First-principles data

Formula, Space group, System, Method, Remark, Result
RhCu2Zn4, Cmmm, -, r²SCAN, -, plasma frequency 5.43 eV; rms Fermi velocity 6.70 ×10⁵ m/s; resistivity times mean free path 11.9 ×10⁻¹⁶ Ω m²; lowest plasma frequency 4.98 eV; highest plasma frequency 6.14 eV; resistivity times mean free path along best axis 9.61 ×10⁻¹⁶ Ω m²
K3CaMn2Cl9, "P-3m1, #164", -, r2SCAN+U+rVV10, -, electron mass (in the ab plane) 4.2 m_e; electron mass (along c) 31 m_e
C14H12O10Pb2S2, "P21/c, #14", -, r2SCAN+rVV10 shifted to the HSE06 gap, -, refractive index at 589 nm (along b) 1.89; refractive index at 589 nm (at 42° from a) 1.90; refractive index at 589 nm (at 48° from c) 1.92
KMnCl3, "Pnma, #62", -, r2SCAN+U, -, mean electron effective mass 1.30 m_e
Fe5Co6Al(001), "Immm, #71", 17.9 Å film, EAM (force field), -, surface energy 1.83 J/m2
Ta2RhSi2, "C2/m, #12", -, r²SCAN, -, field gradient Vzz (Rh) 4.05 ×10²¹ V/m²; field gradient's asymmetry (Rh) 0.69
tetragonal TiAl3 (112) on top of orthorhombic BaH2 (100), -, -, r2SCAN+rVV10, this method failed a lab check: work of separation, work of separation 1.34 J/m²
alpha-WB, "I41/amd, #141", -, MS1, -, density of states within about 0.2 eV of the Fermi level 0.291 states/eV per atom
RhAs2, "P21/c, #14", -, MACE-MPA-0 (machine-learned potential), -, volume 17.9 Å³/atom
CaPd, "Cmcm, #63", -, r²SCAN, -, colour CIELAB (L*) 77; colour CIELAB (a*) 4; colour CIELAB (b*) 6; colour CIELAB (C*) 8
PbAlO(BO3), Pnma, -, HSE06+D3, -, bulk modulus 96 GPa
PbMnZnF6, "P312, #149", -, HSE06, -, largest spin moment on one atom 4.639 μB
GaAl4P5, "Cmc21, #36", "temperature: 300, grain: 20", Boltzmann equation in r2SCAN+rVV10, -, "mean lattice thermal conductivity at 300 K by the Boltzmann equation in r2SCAN 42.09 W/(m K); lattice thermal conductivity in its worst direction at 300 K by the Boltzmann equation in r2SCAN 27.22 W/(m K); ratio of the best direction's lattice thermal conductivity to the worst's at 300 K by the Boltzmann equation in r2SCAN 2.00; mean width of the phonons, as a share of their frequency, at 300 K by the Boltzmann equation in r2SCAN 0.40 %; share of the lattice thermal conductivity that is tunnelling between modes at 300 K by the Boltzmann equation in r2SCAN 0.58 %; mean lattice thermal conductivity in r2SCAN with dispersion forces at 300 K in grains of 20 nm 6.8 W/(m K)"
Li2CaZrAs4, "P4mm, #99", -, r²SCAN, -, density of states within about 0.4 eV of the Fermi level 0.243 states/eV per atom
"Al0.8125In0.1875N–GaN heterointerface, strained to GaN (0001)", -, -, HSE06 with spin–orbit coupling, -, electron barrier from the first layer into the second -0.311 eV; calculated first layer's gap 3.668 eV; calculated second layer's gap 3.223 eV
Bi3InSe6, "Cmc21, #36", -, r2SCAN+rVV10, -, calculated least direct gap slope with log volume 0.18 eV; hydrostatic bulk modulus 50.0 GPa
"fluorite-type NiSi2 (111) on top of rhombohedral RbTmS2 (10-14), lattice match 2", -, -, r2SCAN+rVV10, -, shortest distance across 2.29 Å; interface dipole 1.52 eV
WTeS/MgPSe3 bilayer, -, -, r2SCAN+rVV10, -, binding energy 14.91 meV/Å²; spacing 3.51 Å; interface dipole 0.08 eV
RbPHSe3, "C2/m, #12", -, r2SCAN with spin–orbit coupling, -, r2SCAN gap with the coupling 1.42 eV
L12 TaCo3, Pm-3m, -3% uniaxial strain along [111], PBEsol+DMFT, -, largest lasting moment of a d shell in the paramagnet 0.200 μB; largest instantaneous moment of a d shell 1.432 μB; mass enhancement of the quasiparticles 1.466
Mn3NiPt12, "P4/mmm, #123", -, r²SCAN, -, magnetisation 0.76 T; spin polarisation at Fermi level 6 %
Li6FeCl8, "I4/mmm, #139", -, r2SCAN+U, -, mean Bader charge (Li) 0.92 e; mean Bader charge (Fe) 1.36 e; mean Bader charge (Cl) -0.86 e
Y6Se2S3, "R-3m, #166", -, r²SCAN, -, mean Bader basin volume (Y) 19.4 Å³; mean Bader basin volume (Se) 30.9 Å³; mean Bader basin volume (S) 27.0 Å³
Be4OS3, "Pmn21, #31", -, HSE06, -, calculated least direct gap 5.10 eV